| compound | space group | case | theory | calculated widest gap near the Fermi level [eV] | calculated gap between filled and empty levels [eV] | net spin moment of the cell [μB] | largest spin moment on one atom [μB] |
|---|---|---|---|---|---|---|---|
| K2PbSSe | P-1 | As substituting for Se, 1 in 6 | HISS | 0.793 | 0.778 | 1 | 0.461 |